Simulation summary

monoclinic Al2CsF9Mg (C2/c, no. 15) | r²SCAN | total magnetic moment: 0.00 μB/formula unit
CaS2O3·6H2O (P-1) | r2SCAN+rVV10 | total magnetic moment: 0.00 μB/formula unit
ScAsO4 (I41/a) | r²SCAN | total magnetic moment: 0.00 μB/formula unit
orthorhombic Na2PPd (Cmcm, no. 63) | r2SCAN+rVV10 (remark: the magnetic order is undecided) | total magnetic moment: 0.33 μB/formula unit
tetragonal Cu2InLa2 (P4/mbm, no. 127) | r²SCAN | total magnetic moment: 0.00 μB/formula unit
W4TiC5 (P-6m2) | HSEsol (remark: other calculations of this phase find no net moment) | total magnetic moment: 0.55 μB/formula unit
Sr3Fe2SnO9 (P-3m1) | rSCAN | total magnetic moment: 8.00 μB/formula unit
rhombohedral N2Tc3 (R-3m, no. 166) | r²SCAN | total magnetic moment: 0.00 μB/formula unit
IrMn (Cmmm) | r2SCAN+rVV10 (remark: not the ground state) | total magnetic moment: 4.20 μB/formula unit
tetragonal Bi4O3Sr9 (I4mm, no. 107) | r²SCAN | total magnetic moment: 0.00 μB/formula unit
Mn4Co8ZnGaSn2 (P4/mmm) | r²SCAN | total magnetic moment: 21.06 μB/formula unit
trigonal Ac3K2Se6Tl (P-3m1, no. 164) | r2SCAN+rVV10 | total magnetic moment: 0.00 μB/formula unit
monoclinic Cs3Rh8Te8 (C2/m, no. 12) | GGA-PBE | total magnetic moment: 0.00 μB/formula unit
NbReS2Se2 (P3m1) | optB88-vdW | total magnetic moment: 0.00 μB/formula unit
monoclinic P5Sc (P21/m, no. 11) | optB86b-vdW | total magnetic moment: 0.00 μB/formula unit
monoclinic Cu2FNbO4 (C2, no. 5) | r²SCAN | total magnetic moment: 0.00 μB/formula unit